Computed values

According to r2SCAN+rVV10 with HSE06 band edges, a film of RbHoSe₂(101̄4) on Cs₂PtC₂(101̄0) (remark: 4f levels left out) has a VBO (RbHoSe₂ relative to Cs₂PtC₂) of -2.27 eV and a CBO (RbHoSe₂ relative to Cs₂PtC₂) of -1.22 eV. According to optB88-vdW, a substitutional gold impurity at the palladium site (AuPd) in Al₃Pd₂PtZr₃ (space group P31m, trigonal) (on 1 of 6 sublattice sites) (remark: doubtful: it includes the strain energy of another functional's geometry) has a substitutional energy of 0.2 eV. According to PET-OMat-S (machine-learned potential), rocksalt tantalum(IV) carbide (-1% isotropic strain within the (110) plane) has an energy difference ΔE with respect to the unstrained lattice of 4.245 meV atom⁻¹ and a mean in-plane stress σ_∥ (positive = tensile) of -6.208 GPa. According to DFT-r2SCAN, FeNiAl2 (space group P4/mmm) has a V_zz(Al) of -0.96 ×10²¹ V/m², a (V_xx − V_yy)/V_zz at the Al site of 0.98, a magnitude of e²qQ/h at the Al site of 3.41 MHz and a highest nuclear quadrupole resonance frequency of aluminum of 0.905 MHz. At the r2SCAN+rVV10 level, I₆PaZr (space group P3̄1m, trigonal) shows a valence-band separation E_v1 − E_v2 within the VBM spin channel of 0.42 eV. At the r2SCAN with spin–orbit coupling level, electrons as charge carriers in oxovanadium(V) phosphate (space group P4/n, tetragonal) (remark: The electrons are so heavy that they may hop rather than move in bands, which the calculation assumes) shows a thermopower S with 1e+18 carriers/cm³ at 900 K of -848 μV K⁻¹, a thermopower S with 1e+19 carriers/cm³ at 900 K of -649 μV K⁻¹, a thermopower S with 1e+20 carriers/cm³ at 900 K of -451 μV K⁻¹ and a thermopower S with 1e+21 carriers/cm³ at 900 K of -252 μV K⁻¹. According to DFT-r2SCAN, Au₄CaZn₆ (space group P6̄m2, hexagonal) has a ρλ figure of merit along the worst transport axis of 17.3 ×10⁻¹⁶ Ω m². At the DFT-r2SCAN level, a (010)-oriented surface of B₆Dy₂Ni₃ (space group Cmmm, orthorhombic) (outermost layer half a layer of Dy, subsurface Dy and, on the other side, outermost layer half a layer of Dy, subsurface 2 B) shows a γ_avg of 2.70 J/m^2 and a tensile surface stress averaged over both faces and all in-plane directions of -0.9 N/m. At the SOGGA level, GeN₂Na₂ (space group I4/mmm, tetragonal) (-1.5% isotropic strain within the (100) plane) shows a calculated smallest valence-to-conduction band gap at the same k-point of 0.531 eV. According to DFT-r2SCAN, Cr₃Ga (space group Fm3̄m, cubic) has a volumetric mass density of 6.91 g/cm^3, a cohesive energy of the solid of 3.38 eV atom⁻¹ and a DOS at the Fermi level of 0.16 per eV per atom. According to DFT-r2SCAN, FeRhPdCu (space group F-43m) has a density of states at the Fermi energy of 0.30 per eV per atom. At the r2SCAN+rVV10 level, the bcc W(110)/monoclinic Ga₂O₃(100) interface shows a shortest interatomic distance across the interface of 2.03 Å and an interface dipole of 0.568 eV.